According to GGA-PBEsol, Cu$_2$AlGaSeTe$_3$ (Cm) has a volume of the conventional unit cell of 816.9 Å³, a number of formula units Z of 4 and a volume per atom of 25.53 Å³.
According to GGA-PBEsol, NaAgF$_2$ (P4/mmm) has a cell volume of 55.98 Å³ and a number of formula units Z of 1.
According to vdW-DF3-opt2, Ag$_2$AlBO$_4$ (I$\bar{4}$) has a unit cell volume of 175.5 Å³ and a number of formula units Z of 2.
According to PET-OMAD-S (machine-learned potential), zircon-type hafnium silicate has a volume of the conventional unit cell of 257.2 Å³ and a number of formula units Z of 4.
At the LDA level, YAlI$_4$ (C2/m) shows a cell volume V (Z = 2) of 441.6 Å³ and a volume per atom of 36.80 Å³.
At the GGA-PBEsol level, CoNi5 (P-62m) shows a volume of the conventional unit cell (Z = 1) of 62.37 Å³.
According to GGA-PBEsol, Ge3SnSiC3 (Cm) has a unit cell volume (Z = 2) of 236.1 Å³.
At the GGA-PBE level, In$_3$AlP$_2$As$_2$ (Pmm2) shows a conventional cell volume (8 atoms) of 210.9 Å³ and a volume per atom of 26.36 Å³.
At the CHGNet 0.3.0+D3(BJ) (machine-learned potential) level, alpha-NaBH4 (F-43m) shows a volume of the unit cell (24 atoms) of 212.2 Å³ and a volume per atom of 8.840 Å³.
According to r2SCAN+rVV10, Bi2OS2 (P4/nmm) has a conventional cell volume of 216.8 Å³ and a number of atoms in the cell of 10.
According to GGA-PBE, Pd$_4$Sn (I4/m) has a unit cell volume of 162.0 Å³, a number of atoms in the cell of 10 and a volume per atom of 16.20 Å³.
At the r²SCAN level, sodium octafluoroprotactinate(V) (Na$_3$PaF$_8$) (I4/mmm) shows a unit-cell volume of 318.2 Å³ and a number of formula units Z of 2.
At the HSE level, silver sulphide (Ag$_2$S) (Cmcm) shows a volume of the conventional unit cell (Z = 4) of 269.3 Å³.
At the PET-MAD-S 1.6+D3(BJ) (machine-learned potential) level, POI3 (Pmn21) shows a unit cell volume of 367.9 Å³ and a number of atoms in the cell of 10.
According to GGA-PBEsol, Nb$_2$TiSiC$_4$ (P3m1) has a cell volume (Z = 1) of 101.5 Å³.
According to PET-OMat-S (machine-learned potential), ZrTiPb$_2$ (Pmma) has a cell volume of 184.2 Å³ and a number of formula units Z of 2.
According to HSE06+D3, Ge$_2$H$_6$O$_2$S (Cmcm) has a unit cell volume (44 atoms) of 634.0 Å³.
According to PET-OMat-S (machine-learned potential), FeIr$_3$ (P6$_3$/mmc) (remark: not the ground state) has a volume of the unit cell of 111.0 Å³ and a number of atoms in the cell of 8.
According to rMS-RPBEl, TiRh$_3$ (Pm$\bar{3}$m) has a conventional cell volume of 55.98 Å³, a number of atoms in the cell of 4 and a volume per atom of 13.99 Å³.
According to r²SCAN, Y$_2$Ge$_2$Te$_7$ (C2/m) (remark: doubtful: it relaxed to a cell whose proportions differ from the given one's by over 8%) has a unit cell volume (22 atoms) of 813.2 Å³.
At the r2SCAN+D3(BJ)-ATM level, ZrTiMoCu (F$\bar{4}$3m) shows a conventional cell volume (16 atoms) of 259.9 Å³ and a volume per atom of 16.24 Å³.
At the r²SCAN level, BaCuAl$_2$ (R$\bar{3}$m) shows a unit cell volume (hexagonal axes) of 297.8 Å³, a number of atoms in the cell of 12 and a volume per atom of 24.82 Å³.
At the r²SCAN level, CaCu5-type EuCu$_5$ shows a volume of the unit cell (6 atoms) of 90.90 Å³ and a volume per atom of 15.15 Å³.
At the GGA-PBEsol level, Cd$_{10}$SSe$_8$Te (Cm) shows a unit cell volume (40 atoms) of 1137 Å³.